| Compound | Space group | Theory | Result |
|---|---|---|---|
| Sr₂PdPuO₆ (strontium palladium plutonium oxide) | No. 148 | r2SCAN | electron effective mass in the ab plane 0.53 m₀; conduction-band effective mass along c 0.90 m₀ |
| Na₃In₃IrO₈ (sodium indium iridium oxide) | No. 166 | r2SCAN | electron effective mass in the ab plane 1.2 m₀ |
| Cs1 O6 Ru1 Te1 | No. 74 | r2SCAN | conduction-band effective mass along c 2.0 m₀; electron m* (∥ a) 2.9 m₀; b-axis electron effective mass 3.4 m₀ |
| γ-glycine (aminoethanoic acid) | - | r²SCAN+rVV10 | electron effective mass in the ab plane 2.2 m₀; conduction-band effective mass along c 4.0 m₀ |